Calculated properties

DFT-r2SCAN gives Ir4TaCa2Ge3 (P-4m2, No. 115) an electric field gradient Vzz at Ca of -0.31 ×10²¹ V/m², an asymmetry parameter of the electric field gradient at Ca of 0.71, a size of the Ca NMR quadrupolar coupling CQ of 0.304 MHz, a highest nuclear quadrupole resonance frequency of calcium of 0.062 MHz and an asymmetry parameter of the electric field gradient at Ta of 0.00.
r²SCAN+U predicts that a (110)-oriented triclinic V2NiO6 surface (top layer O, then half a plane of O, O, V and V2O2) has a magnetic moment within the atomic spheres of the uppermost Ni atoms of 1.64 μB.
r²SCANh gives ordered ZnSe0.25S0.25Te0.5 (Ama2, No. 40) (remark: doubtful: it includes the strain energy of another functional's geometry) an energy difference ΔE with respect to the I-4 ordered configuration of 7.996 meV per atom.
DFT-r2SCAN gives V4C (I4_1/amd, No. 141) a magnetic moment per atom of 0.0 μ_B/atom.
r²SCAN+rVV10 predicts that PtSnHf2Te8 (P3m1, No. 156) (remark: without LO-TO splitting) has an ω_max(Γ) of 197 1/cm.
r²SCAN+U gives CoSnS2O8 (P-1, No. 2) a mean local plus induced spin moment per Co atom of 3 μB.
DFT-r2SCAN predicts that SnRh2MgO6 (R3, No. 146) (remark: signs depend on the cell's orientation) has a Pockels tensor component r33 of -2.81 pm/V, a Pockels tensor component r22 of 0.80 pm/V, a Pockels tensor component r13 of -0.59 pm/V, a Pockels tensor component r11 of -0.48 pm/V, a Pockels tensor component r51 of -0.17 pm/V and a Pockels tensor component r41 of -0.06 pm/V.
DFT-r2SCAN predicts that PuMg3Li2O6 (C2/m, No. 12) has a calculated bandgap of 1.2 eV.
DFT-r2SCAN predicts that Ir9ZrSc2 (P4/mmm, No. 123) has a ρλ figure of merit along the worst transport axis of 8.92 ×10⁻¹⁶ Ω m².
DFT-r2SCAN gives AgTl2TeO6 (R3, No. 146) a shortest Te–O distance of 1.95 Å, a shortest Tl–O distance of 2.23 Å and a shortest Ag–O distance of 2.34 Å.
DFT-r2SCAN gives W2V (I4/mmm, No. 139) a shortest V–W distance of 2.68 Å.
r²SCAN+rVV10 with HSE06 band edges gives a sulfur vacancy defect in GdFeO3-type ZrBaS3 (site 4c at 0.5 0.25 0.56, in the growth that favours it most) (remark: further charges may be stable) a formation energy at the VBM for charge state +2 of -2.42 eV, a formation energy at the VBM for charge state +1 of -0.62 eV and a formation energy at the VBM for charge state 0 of 1.19 eV.
r²SCAN with hybrid band edges gives the a-Hf0.8Sm0.2O1.9–GaN interface (remark: a learned potential made the glass; this method failed a lab check: barrier for electrons; 4f levels left out) an electron injection barrier of 1.78 eV.
DFT-HSE06 predicts that substitutional lanthanum on the mercury site in ordered Hg0.5Zn0.5S (P-4m2, No. 115) has a (+/0) defect level above the top of the valence band of 1.54 eV and a (+/0) defect level below the bottom of the conduction band of 0.00 eV.
HSE06 with spin–orbit coupling predicts that electron carriers in Sn4RuMg (I4/mcm, No. 140) has a peak relaxation-time-normalized power factor at 300 K of 6.3 ×10¹⁰ W/(m K² s), a peak relaxation-time-normalized power factor at 600 K of 6.2 ×10¹⁰ W/(m K² s) and a peak relaxation-time-normalized power factor at 900 K of 4.4 ×10¹⁰ W/(m K² s).
r²SCAN+rVV10 predicts that UTl4Se4 (C2/m, No. 12) has an electron effective mass mn* (density of states) of 2.2 m_e, a conduction band effective density of states Nc at 300 K of 8.3e+19 cm⁻³, an energy separation to the next conduction band of the same spin of 0.10 eV, a ΔE from CBM to opposite-spin CBM of 0.44 eV, a hole mass of 3.0 m_e and a mh* (DOS) of 5.6 m_e.
DFT-r2SCAN predicts that GaNb5Ge2 (I4/mcm, No. 140) has a mean atoms-in-molecules (AIM) charge on Nb of 0.69 e, a mean atoms-in-molecules (AIM) charge on Ga of -0.92 e and a mean atoms-in-molecules (AIM) charge on Ge of -1.25 e.
DFT-r2SCAN gives Zn4Y3Ca (P4/mmm, No. 123) a bulk modulus K of 58 GPa.
DFT-r2SCAN predicts that Ga4Rh2LaCa (Amm2, No. 38) has an elastic stiffness C11 of 102 GPa, an elastic stiffness C12 of 99.1 GPa, an elastic stiffness C13 of 45.1 GPa, an elastic stiffness C22 of 152 GPa, an elastic stiffness C23 of 55.1 GPa and an elastic stiffness C33 of 86.6 GPa.
r²SCAN+rVV10 gives a self-trapped hole (STH) in ordered MgSe0.75S0.25 (Pmn2_1, No. 31) a polaron self-trapping energy of 0.28 eV, a level energy relative to the VBM (E − E_VBM) of 1.62 eV, an energy cost of the lattice distortion of 1.34 eV and a hopping barrier of 0.28 eV.
r²SCAN+rVV10 gives Cu2MnSnTeSe3 (Cm) a Sn 5p orbital occupancy per atom of 2.1, a Te 5s orbital occupancy per atom of 1.8, a centre of gravity of the occupied Te 5s states with respect to the top of the valence band of -11.71 eV, a Te 5p orbital occupancy per atom of 4.6, a centre of gravity of the occupied Te 5p states with respect to the top of the valence band of -3.16 eV and a Se 4p orbital occupancy per atom of 4.8.
r²SCAN+U predicts that NbNiBiO5 (P-1, No. 2) has a maximum local spin magnetic moment μ_spin within a sphere of 1.71 μB.
a dielectric-dependent hybrid with spin–orbit coupling gives the CaHfO3/Ag0.5K0.5SbO3 heterojunction, coherently strained to (001)-oriented SrTiO3 (remark: this method failed a lab check: barrier for electrons) a CBM of Ag0.5K0.5SbO3 relative to CaHfO3 of -4.818 eV.
r²SCAN+rVV10 gives Ba4RhAg (C2/c) a shortest Ba–Rh distance of 2.84 Å and a shortest Ba–Ag distance of 3.40 Å.
r²SCAN with spin–orbit coupling gives Mg2Pt3O8 (C2/m) a Seebeck coefficient α (undoped, direction of maximum σ, T = 900 K) of -563 μV/K, an intrinsic thermopower along the second most conductive direction at 900 K of -194 μV/K and an undoped Seebeck coefficient along the third-best conducting direction at 900 K of -168 μV/K.
DFT-r2SCAN predicts that the (10-11) surface of NdRe2 (P63/mmc) (ending in half a plane of Re over NdRe) has an azimuthally averaged tensile surface stress of 2.3 N/m.
r²SCAN+rVV10 predicts that C10H8Br4CdN2 (P21/c) has a cell volume per atom of 14 Å³ per atom.
DFT-r2SCAN predicts that KNa4C2N7 (C2/m, No. 12) (remark: without LO-TO splitting) has an ω_max(Γ) of 2164 1/cm.
DFT-r2SCAN gives CuIr5Ti6 (Immm, No. 71) a dip position in the reflection spectrum of 520 nm and a dip reflectivity R_dip of 47 %.
DFT-r2SCAN predicts that Mn12P7 (P-6, No. 174) has a Mn 3d orbital occupancy per atom of 5.9, an occupied Mn 3d band center relative to the Fermi level of -2.65 eV, a P 3p orbital occupancy per atom of 3.8 and an occupied P 3p band center relative to the Fermi level of -5.30 eV.
r²SCAN shifted to the HSE06 gap gives Sm2Si2O7 (P-1, No. 2) (remark: 4f levels left out) a threshold energy for direct absorption of 1 per micrometer of 7.23 eV, a calculated onset–gap separation (E_onset − E_gap) of 0.34 eV, a threshold energy for direct absorption of 10 per micrometer of 7.64 eV, an absorption coefficient at 589 nm from direct transitions of 0.00 per μm and an ideal PCE at 0.5 μm absorber thickness (direct transitions only) of 0.0 %.
DFT-r2SCAN predicts that Al2MnTi5 (I4/mmm, No. 139) has a real part of the relative permittivity at 633 nm of 5.2 and an Im(ε) at 633 nm of 27.